DFT results

- NpAsS (P4/nmm): LDA (remark: another spin order may be lower) total magnetic moment per formula unit 3.50 μB
- tetragonal EuPt2Si2 (I4/mmm): r²SCAN total magnetic moment 0.00 μB/formula unit
- rhombohedral Hf3NbV8 (R3m): r²SCAN total magnetic moment 2.79 μB per formula unit
- monoclinic Cd2Sn2Sb3P (C2): r²SCAN+rVV10 net moment 0.00 μB/formula unit
- CsCl-type VFe: PW91 total magnetic moment 0.76 μB per formula unit
- tetragonal LaRu2Si2 (I4/mmm): r²SCAN+rVV10 magnetic moment 0.00 μB per formula unit
- Hg3NpSe2Cl6 (C2/m): r²SCAN+rVV10 magnetic moment per formula unit 3.0 μB
- trigonal Pt3Au2 (P-3m1): r²SCAN (remark: the magnetic order is undecided) net magnetic moment 0.27 μB/formula unit
- rhombohedral GeSb2I2 (R-3m): HSE06+D3 total magnetic moment 0.00 μB per formula unit
- hexagonal Sc3CrC2N2 (P63/mmc): r²SCAN net magnetic moment 0.00 μB per formula unit
- monoclinic FePdTe2 (Pc): r²SCAN total magnetic moment per formula unit 0.00 μB
- hexagonal Sc3Ir3SiP2 (P-62m): r²SCAN total spin moment per formula unit 0.00 μB